Computed values

SnInNi2O6 in R3 by r²SCAN+U => Ni 3d partial density of states at the Fermi level per eV per Ni atom 0.28, In 5s partial density of states at the Fermi level per eV per In atom 0.001, In 5p partial density of states at the Fermi level per eV per In atom 0.008, Sn 5s partial density of states at the Fermi level per eV per Sn atom 0.001, Sn 5p partial density of states at the Fermi level per eV per Sn atom 0.008, O 2p partial density of states at the Fermi level per eV per O atom 0.23
Li5Zr3S8 in R-3m by r²SCAN => Zr 4d partial density of states at the Fermi level per eV per Zr atom 1.15, S 3p partial density of states at the Fermi level per eV per S atom 0.082